Computed values

Boltzmann equation in r2SCAN run on Be2Nb2O7 [No. 15] finished: average relative linewidth ⟨Γ/ω⟩ at 300 K from the r2SCAN phonon Boltzmann equation = 12.28 %
Boltzmann equation in r2SCAN run on AlAuTe2 [No. 33], temperature: 300 finished: average relative linewidth ⟨Γ/ω⟩ at 300 K from the r2SCAN phonon Boltzmann equation = 21.40 %
Boltzmann equation in r2SCAN run on Mg3Mn2Mo7N14OZn3 [No. 156], temperature: 300 finished: average relative linewidth ⟨Γ/ω⟩ at 300 K from the r2SCAN phonon Boltzmann equation = 0.95 %, off-diagonal fraction κOD/κL at 300 K (BTE, r2SCAN) = 2.02 %
Boltzmann equation in r2SCAN run on Ca2CdBi2 [Pm], temperature: 300 finished: average relative linewidth ⟨Γ/ω⟩ at 300 K from the r2SCAN phonon Boltzmann equation = 3.85 %, off-diagonal fraction κOD/κL at 300 K (BTE, r2SCAN) = 36.78 %